Computed values

nickel monosilicide (NiSi) [Pmmn, No. 59] | N12 | density of states within about 0.4 eV of the Fermi level: 0.296 states/eV per atom
RhNiYLa [Amm2, No. 38] | DFT (r2SCAN) | shear modulus: 22.0 GPa | Young's modulus: 60.4 GPa | Poisson ratio: 0.37 | density: 7.40 g/cm³ | hydrostatic bulk modulus: 77.0 GPa | universal anisotropy index: 1.4
C4H5N2O3P [P21/c, No. 14] | r²SCAN+SOC | r2SCAN gap with the coupling: 2.98 eV
non-crystalline hafnium aluminum silicon oxide (Hf0.56Al0.35Si0.09O1.825) | r²SCAN+rVV10 (remark: a learned potential made the glass) | Cahill-Pohl minimum thermal conductivity at 300 K: 0.99 W/(m K) | Cahill-Pohl minimum thermal conductivity at high temperature: 1.1 W/(m K) | longitudinal speed of sound: 5.09 km/s | transverse speed of sound: 2.71 km/s
Ta2O5 [C2/m] | DFT (r2SCAN) | energy of formation: -3.08 eV/atom; vs experimental value: Ta2O5 (phase not stated): formation enthalpy = -3.0969 eV/atom (298 K)
magnesium hexafluoroarsenate (Mg(AsF6)2) [P-1, No. 2] | r²SCAN+rVV10 shifted to the HSE06 gap | refractive index at long wavelengths: 1.44 | electronic permittivity: 2.07 | refractive index at 589 nm: 1.45 | birefringence at long wavelengths: 0.002 | birefringence at 589 nm: 0.001 | Abbe number: 100
YNbSe4 [C2/c], +1% biaxial strain in the (010) plane | DFT (r2SCAN) | longest distance from Nb to its first shell of neighbours: 2.725 Å | strain normal to the (010) plane: -0.866 %
Cr2SeS2 [Immm] | r²SCAN+SOC | magnetic anisotropy constant: 0.31 MJ/m³ | magnetic anisotropy energy: 0.093 meV per magnetic atom
orthorhombic aluminum tungstate | RPBE (remark: the highest of several in any direction) | LO phonon at Γ: 1000 cm⁻¹
C6H8CoO4 [P2/c, No. 13] | r²SCAN+rVV10 | electrons per atom (filled shells, O 2p): 4.7 | band centre from the valence band top (filled shells, O 2p): -4.70 eV
Ga2Ni5Ge [I4/mmm, No. 139] | DFT (r2SCAN) | states at the Fermi level per eV per atom of its element (Ni 3d): 0.47 | states at the Fermi level per eV per atom of its element (Ga 4s): 0.028 | states at the Fermi level per eV per atom of its element (Ga 4p): 0.21 | states at the Fermi level per eV per atom of its element (Ge 4s): 0.054 | states at the Fermi level per eV per atom of its element (Ge 4p): 0.25
CrPbNaCl6 [P-31c, No. 163] | r²SCAN+U+rVV10 | field gradient Vzz (Na): 0.124 ×10²¹ V/m² | field gradient's asymmetry (Na): 0.00 | quadrupole coupling size (Na): 0.311 MHz | highest NQR line (Na): 0.156 MHz | field gradient Vzz (Pb): 11.3 ×10²¹ V/m² | field gradient's asymmetry (Pb): 0.00
Dy(0001) [P63/mmc] on a SrF2(111) [Fm-3m] substrate | r²SCAN+rVV10 (remark: this method failed a lab check: work of separation) | work of separation: 0.787 J/m²
La2RhAs2 [P63/mmc], (11-20) surface, 8.5 Å film | DFT (PBEsol) | surface energy: 1.20 J/m2
TiBi2O5 [Cmc21, No. 36] | DFT (r2SCAN) | electronic permittivity by r2SCAN: 5.08
technetium tribromide (TcBr3) [Pmmn, No. 59] | hybrid DFT (HSE06) | theoretical band gap: 1.51 eV
RuTa4 [I4/m, No. 87] | DFT (r2SCAN) | colour CIELAB (L*): 80 | colour CIELAB (a*): 1 | colour CIELAB (b*): 2 | colour CIELAB (C*): 2
SbAs3Se6 [P21/m, No. 11], V_Se defect, site 2e at 0.98 0.25 0.63 | r²SCAN+rVV10 with HSE06 band edges (remark: further charges may be stable) | transition level above valence band (+2/0): 0.53 eV | transition level below conduction band (+2/0): 0.41 eV
In3AuAgIrY3 [P-6, No. 174] | DFT (r2SCAN) | states at the Fermi level: 0.50 per eV per atom
WSi2N4 on HfNBr | r²SCAN+rVV10 | binding energy: 18.4 meV/Å² | spacing: 3.36 Å | interface dipole: -0.0239 eV
SrGe6N8 [Imm2], electrons | HSE06+SOC | Seebeck coefficient at 900 K (doping 1e+18 per cm³): -698 μV/K | Seebeck coefficient at 900 K (doping 1e+19 per cm³): -500 μV/K | Seebeck coefficient at 900 K (doping 1e+20 per cm³): -305 μV/K | Seebeck coefficient at 900 K (doping 1e+21 per cm³): -129 μV/K
chalcopyrite AgGaSe2 [I-42d], Au substituting for Ga, 1 in 8 | PBEsol+D3(BJ) (remark: doubtful: it includes the strain energy of another functional's geometry) | substitution energy: 3.03 eV
BaYSi4 [P6/mmm] | hybrid DFT (HSE06) (remark: doubtful: it includes the strain energy of another functional's geometry) | energy of formation: -0.45 eV/atom
HfCoP [P-6m2] | HISS+SOC | lowest optical phonon at the zone centre (negative if imaginary): 98.50 cm⁻¹
Ge3Sb2S6 [R3m, No. 160] | DFT (r2SCAN) (remark: doubtful: it includes the strain energy of another functional's geometry) | energy of formation: -0.18 eV/atom
SrAg4Sb2 [R-3m] | DFT (r2SCAN) | field gradient Vzz (Sr): -0.86 ×10²¹ V/m² | field gradient's asymmetry (Sr): 0.00 | quadrupole coupling size (Sr): 6.33 MHz | highest NQR line (Sr): 1.05 MHz | field gradient Vzz (Sb): 1.98 ×10²¹ V/m² | field gradient's asymmetry (Sb): 0.00
discandium carbide (Sc2C) [R-3m, No. 166] | DFT (r2SCAN) | net moment: 0.06 μB/atom
Rh4RuSc5 [P4/mmm, No. 123] | DFT (r2SCAN) | mean Bader charge (Sc): 1.55 e | mean Bader charge (Ru): -1.59 e | mean Bader charge (Rh): -1.54 e
NbTiCr2N4 [P1, No. 1], S_N defect (site 5 of 8), 1 in 16 | DFT (r2SCAN) | density of states within about 0.4 eV of the Fermi level: 0.351 states/eV per atom | spin polarisation near the Fermi level: -1.43 % | net spin moment of the cell: 0.150 μB | largest spin moment on one atom: 2.641 μB
chalcopyrite ZnGeSb2, free carriers (electrons) | r²SCAN+SOC (remark: The undoped crystal's own electrons and holes change the coefficient by 10 μV/K or more up to 10¹⁸ per cm³ at 300 K, up to 10¹⁹ at 600 K and up to 10²⁰ at 900 K, and the second set's often at heavier doping and lower temperature too. Those values hang on the gap, and on giving electrons and holes the same relaxation time. r2SCAN usually makes a gap too narrow. HSE06 gives these bands a gap of 0.47 eV) | highest power factor over relaxation time (with a coefficient of at least 100 microvolt per K, 300 K): 11 ×10¹⁰ W/(m K² s) | highest power factor over relaxation time (with a coefficient of at least 100 microvolt per K, 600 K): 45 ×10¹⁰ W/(m K² s)
wurtzite-stannite MgCu2SiSe4, N_Se defect, site 2a at 0 0.7 0.34 | hybrid DFT (HSE06) (remark: further charges may be stable) | zero phonon line (electron capture at charge 0): 1.82 eV | relaxation energy (electron capture at charge 0): 0.16 eV | mean phonon energy (electron capture at charge 0): 54 meV | classical barrier to nonradiative capture (electron capture at charge 0): 4.41 eV | emission peak if radiative (electron capture at charge 0): 1.66 eV | emission width at 300 K (electron capture at charge 0): 0.24 eV
LiCuPaTe3 [Cmcm] | r²SCAN+rVV10 | quadrupole coupling size (Cu): 5.38 MHz | highest NQR line (Cu): 2.94 MHz